Compound  Symmetry  Functional  Result
tetragonal HfAu  P4/nmm  r²SCAN+D4  unit cell volume (Z = 2) 76.64 Å³
triclinic Li5NbO4  P1  DFT (r2SCAN)  unit cell volume (Z = 3) 267.0 Å³
trigonal Al6NP4As  P3m1  MACE-MPA-0 (machine-learned potential)  unit cell volume (Z = 1) 233.8 Å³
monoclinic NaCrCl3  C2/c  r²SCAN+U  unit cell volume (Z = 4) 453.2 Å³
tetragonal Sn3Ge5  I-42m  hybrid DFT (HSE06)  unit cell volume (16 atoms) 350.0 Å³
rock-salt hafnium mononitride  Fm-3m  LAK  unit cell volume (Z = 4) 94.11 Å³
hexagonal SrCaCu4Al6  P6/mmm  DFT-PBEsol  unit cell volume 206.6 Å³; number of atoms in the cell 12
IrAsTe  Pmn21  optB88-vdW  unit cell volume (6 atoms) 130.4 Å³; volume per atom 21.73 Å³
monoclinic MoCr3O8  P2/m  DFT-PBEsol  unit cell volume 117.2 Å³; number of formula units Z 1
orthorhombic AuAg2In  F222  DFT-PBEsol  unit cell volume (Z = 4) 284.2 Å³
LaY9Sc2  P4/mmm  DFT (r2SCAN)  unit cell volume (Z = 1) 388.8 Å³; volume per atom 32.40 Å³
tetragonal ZrTiV2Si2  P4mm  DFT (r2SCAN)  unit cell volume 92.37 Å³; number of formula units Z 1
Ni3PdC  Pm-3m  N12  unit cell volume 52.74 Å³; number of formula units Z 1; volume per atom 10.55 Å³
orthorhombic Hf4TiW  Amm2  r²SCAN+SOC  unit cell volume (12 atoms) 244.1 Å³
monoclinic Tl2CrZr2Se6  C2/m  r²SCAN+rVV10  unit cell volume 588.7 Å³; number of formula units Z 2; volume per atom 26.76 Å³
tetragonal Pb3MgSe4  P4/mmm  r²SCAN+SOC  unit cell volume (8 atoms) 220.2 Å³
TaRe  Pm-3m  DFT (r2SCAN)  unit cell volume (2 atoms) 32.36 Å³
rhombohedral MgNi3H6  R-3m  DFT (r2SCAN)  unit cell volume (hexagonal axes, 30 atoms) 201.9 Å³; volume per atom 6.730 Å³
Zn3Al5  P2/m  DFT (r2SCAN)  unit cell volume 123.7 Å³; number of atoms in the cell 8
monoclinic SnSiO4  P21  DFT-PBEsol  unit cell volume 176.3 Å³; number of formula units Z 2
trigonal InSnBi  P3m1  DFT (r2SCAN)  unit cell volume (Z = 1) 86.31 Å³
Zn3Sb2  Pn-3m  SevenNet-l3i5 (machine-learned potential)  unit cell volume 254.7 Å³; number of formula units Z 2
trigonal Zr7Sn2C6  P-3m1  DFT (r2SCAN)  unit cell volume 228.2 Å³; number of formula units Z 1
monoclinic cadmium(II) iodate  C2/c  r²SCAN+rVV10  unit cell volume (36 atoms) 509.8 Å³
rhombohedral In3Te  R-3m  r²SCAN+rVV10  unit cell volume (hexagonal axes, 12 atoms) 345.4 Å³
K2B4O7  P-1  BEEF-vdW  unit cell volume 650.5 Å³; number of formula units Z 4
monoclinic IrAl4  C2/m  DFT (r2SCAN)  unit cell volume (Z = 4) 335.2 Å³
orthorhombic C5HF4N  Pnma  r²SCAN+rVV10  unit cell volume (44 atoms) 487.1 Å³
rhombohedral TmTa2Fe9  R-3m  DFT (r2SCAN)  unit cell volume (hexagonal axes, Z = 3) 493.6 Å³
tetragonal Y2TaNbSi2  P-4m2  hybrid DFT (HSE06)  unit cell volume 123.9 Å³; number of atoms in the cell 6
Cd3SeTe2  Imm2  bond-order (force field)  unit cell volume (12 atoms) 380.6 Å³; volume per atom 31.72 Å³
Mg2Zn2S3Se  P3m1  ωB97X  unit cell volume (8 atoms) 177.2 Å³; volume per atom 22.14 Å³